When InAl2BN4 (Pm) is calculated with DFT (PBEsol), the cell volume V is 83.50 Å³, the number of formula units Z is 1 and the volume per atom is 10.44 Å³. When KLaTi2O6 (P4/mmm, No. 123) is calculated with DFT (r2SCAN), the unit-cell volume is 119.6 Å³, the number of atoms in the cell is 10 and the volume per atom is 11.96 Å³. We ran DFT (LDA) on La2N (P4/mmm, No. 123) and found that its unit cell volume is 69.92 Å³ and its number of formula units Z is 1. We ran DFT (PBE) on Eu4H2O3 (P-3m1, No. 164) and found that its cell volume is 138.8 Å³ and its number of formula units Z is 1. When TiWO5 (I4mm, No. 107) is calculated with DFT (PBEsol), the cell volume V (14 atoms) is 243.5 Å³ and the volume per atom is 17.39 Å³. We ran SevenNet-l3i5 (machine-learned potential) on ZrTaCSi (R3m, No. 160) and found that its unit-cell volume (hexagonal axes, Z = 3) is 180.7 Å³. When Ga2CrS2Cl2 (Cm, No. 8) is calculated with DFT (r2SCAN), the unit-cell volume (Z = 2) is 320.5 Å³ and the volume per atom is 22.89 Å³. When CaBe5As4 (P-3m1, No. 164) is calculated with DFT (LDA), the unit cell volume (Z = 1) is 150.0 Å³. When Cr3Mo5 (Im-3m) is calculated with TM, the volume of the conventional unit cell is 224.8 Å³ and the number of formula units Z is 2. When half-Heusler niobium iron antimonide is calculated with DFT (r2SCAN), the volume of the conventional unit cell is 208.0 Å³, the number of formula units Z is 4 and the volume per atom is 17.33 Å³. When Na3ZnF6 (R3, No. 146) is calculated with BEEF-vdW, the conventional cell volume (hexagonal axes, 30 atoms) is 416.3 Å³ and the volume per atom is 13.88 Å³. When LaSnTaO6 (P2_1/m, No. 11) is calculated with r2SCAN+rVV10, the volume of the unit cell (36 atoms) is 474.1 Å³.